DFT results

According to DFT (PBEsol), TaW3Mo4 in Pmmm (lattice fixed to that of TaNb3Mo4) (remark: without LO-TO splitting) has a highest Γ-point phonon frequency of 249 1/cm. According to DD-RSH-CAM, the V_Zn defect in Zn2GeSiN4 in P2_1 (at (0.08, 0, 0.37), Wyckoff 2a) (remark: further charges may be stable) has a trap level Et − Ev (+4/+1) of 0.52 eV, a trap depth Ec − Et (+4/+1) of 4.28 eV, a trap level Et − Ev (+1/-1) of 1.56 eV, a trap depth Ec − Et (+1/-1) of 3.24 eV, a trap level Et − Ev (-1/-2) of 2.20 eV and a trap depth Ec − Et (-1/-2) of 2.61 eV. According to hybrid DFT (HSE06), the (11-20) face of NaLuSe2 in R-3m (slab thickness = 6.0 Å) has a calculated minimum direct band gap of 2.313 eV. At the hybrid DFT (HSE06) level, WMoO6 in R3m (+2% uniaxial strain along [0001]) shows a lowest q = 0 optical phonon frequency ν_opt (minus sign if imaginary) of 28.78 1/cm. According to r2SCAN with HSE06 band edges, the Bi_Ga defect in ZB GaAs (remark: further charges may be stable) has an unpaired electron count at charge +2 of 0.00, an unpaired electron count at charge +1 of 1 and an unpaired electron count at charge 0 of 0.00. According to DFT (r2SCAN), Ba3H2As4O14 in C2/c has a band gap pressure coefficient of 56.9 meV/GPa, a calculated slope of Eg versus the natural logarithm of volume of -2.42 eV, a calculated volume deformation potential of the minimum direct band gap of -2.33 eV and a hydrostatic bulk modulus of 42.5 GPa. At the r2SCAN+rVV10 level, C14H8CuN8 in Cc shows a calculated band gap of 1.60 eV. According to HSE06+BSE, Ba2MgSe2I2 in I4/mmm (on the lattice of Ba2MgS2I2) has an index of refraction n at a wavelength of 589 nm accounting for electron-hole attraction of 2.471. According to r2SCAN+U, Ni3HfO5 in P3 has an E_f of -2.05 eV atom⁻¹. According to DFT (r2SCAN), Na2LiRhCl6 in R3 has an E(VB) − E(VB−1) of 0.00 eV. According to B3PW91, ZnO in P3m1 has a calculated band gap of 2.67 eV. Experimentally, ZnO (P63mc) has a band gap of 3.3 eV (298 K). At the DFT (r2SCAN) level, HfTiCu4Al2 in P4/mmm shows a stiffness coefficient c11 of 256 GPa, a stiffness coefficient c12 of 62.2 GPa, a stiffness coefficient c13 of 125 GPa, a stiffness coefficient c33 of 198 GPa, a stiffness coefficient c44 of 95.5 GPa and a stiffness coefficient c66 of 34.5 GPa. According to DFT (r2SCAN), LiZn2InS4 in I-42m has an energy above hull (E_hull) of 9 meV per atom, an atomization energy per atom of 3.39 eV atom⁻¹ and a ρ of 3.77 g/cc. According to r2SCAN+rVV10, Na3Cr2TiTe6 in C2/m has a shortest Cr–Te bond length of 2.78 Å, a shortest Ti–Te bond length of 2.84 Å and a shortest Na–Te bond length of 3.14 Å. At the r2SCAN+rVV10 level, 2H-LaBr2 shows an absolute value of the nuclear quadrupole coupling constant of bromine of 4.02 MHz and a highest nuclear quadrupole resonance frequency of bromine of 2.01 MHz. According to hybrid DFT (HSE06), a vanadium atom occupying a Te lattice site in a sheet of Ti2TeSe6 (substituted fraction x = 1/5) (remark: doubtful) has an ionisation energy of 5.96 eV. According to DFT (LDA), BeIn2SnAs2P2 in C2 (at 3 GPa) has a mean atomic volume of 22.2 Å3/atom. At the hybrid DFT (HSE06) level, the (110) face of Ca5Mg in P4/mmm (slab thickness = 11.1 Å) (remark: doubtful: it includes the strain energy of another functional's geometry) shows a surface energy γ of 0.49 J/m^2. At the r2SCAN+rVV10 level, Pt3Rh2Se10 in P-3m1 (remark: metallic, and in good metals electrons carry most of the heat) shows a K/μ of 1.87, a longitudinal speed of sound of 3.30 km/s, a sound velocity vT (shear mode) of 1.84 km/s, an average acoustic velocity of 2.05 km/s, a Debye temperature (ΘD) of 224 K and a κph,min of 0.52 W/(m·K). According to DFT (r2SCAN), cubic Laves phase YCo2 in Fd-3m has a μ_0M_s of 0.50 T and a spin polarisation P(EF) of -75 %. Experiment gives YCo2 (amorphous) a saturation moment per atom of 1.07 μB (per Co atom, extrapolated to 0 K). At the hybrid DFT (HSE06) level, the La 3d5/2 core level of CaLaPd in I4mm shows a binding energy below the Fermi energy of 826.73 eV. According to DFT (r2SCAN), Na(C2H5O2N)(NO3) in Cc has an E(VB) − E(VB−1) of 0.11 eV. According to DFT (r2SCAN), CuSbOS in Pbcm has a mh* along b of 1.6 m₀, a hole mass parallel to the c-axis of 3.1 m₀ and a mh* along a of 7.6 m₀. According to r2SCAN+rVV10, Mg2RhBi5 in Cmcm has an imaginary part of the interband dielectric function at 0.5 eV of 53, an imaginary part of the interband dielectric function at 0.75 eV of 60, an imaginary part of the interband dielectric function at 1 eV of 52, an imaginary part of the interband dielectric function at 1.25 eV of 37, an imaginary part of the interband dielectric function at 1.5 eV of 33 and an imaginary part of the interband dielectric function at 2 eV of 26. According to DFT (r2SCAN), orthorhombic BeSiN2 (at 300 kelvin) has a cutoff frequency for 50% of the phonon heat transport of 194 1/cm and a cutoff frequency for 90% of the phonon heat transport of 443 1/cm. According to DFT (r2SCAN), Ba2In3Ga4Sn in P-4m2 has an unscreened intraband plasma energy of 4.88 eV, a lowest bare plasma energy over all polarisations of 2.11 eV, a first (lowest) plasmon energy of 11.28 eV, a −Re(ε)/Im(ε) at a wavelength of 633 nm of 0.05, a percentage of solar radiation absorbed by an opaque slab of 37 % and a T_lum (film thickness 10 nm) of 17 %. At the AFQMC on cohesion (against r2SCAN) level, CsBH4 in F-43m shows an AFQMC correction to the cohesive energy of 0.00 eV atom⁻¹. According to DFT (r2SCAN), LiNbO2 in R3m has an rms thermal displacement of Li atoms parallel to c at 298 K of 0.097 Å, an rms vibrational amplitude of lithium in a direction perpendicular to c at 298 K of 0.130 Å, an rms thermal displacement of Nb atoms parallel to c at 298 K of 0.053 Å, an rms vibrational amplitude of niobium in a direction perpendicular to c at 298 K of 0.045 Å, an rms thermal displacement of O atoms parallel to c at 298 K of 0.066 Å and an rms vibrational amplitude of oxygen in a direction perpendicular to c at 298 K of 0.065 Å. At the hybrid DFT (HSE06) level, LiCa2ReN4 in P2_1/m shows a calculated band gap of 2.73 eV. At the DFT (r2SCAN) level, a random mixed crystal of (Ba0.1Sr0.9)2CuO3 in Immm shows a mean magnitude of ms(Cu) inside atomic spheres of 0.45 μB. At the r2SCAN with HSE06 band edges level, the V_O defect in SrGa2O4 in P2_1/c (4e (0.23, 0.75, 0.29), under optimal growth conditions for forming this defect) (remark: further charges may be stable) shows an E_f(q = +2, EF = E_VBM) of -4.67 eV, an E_f(q = +1, EF = E_VBM) of -1.39 eV and an E_f(q = 0, EF = E_VBM) of 0.76 eV. According to DFT (r2SCAN), Ba3Al2Sn2 in Immm has a stiffness coefficient c44 of 18.2 GPa, a stiffness coefficient c55 of 15.8 GPa and a stiffness coefficient c66 of 29.5 GPa.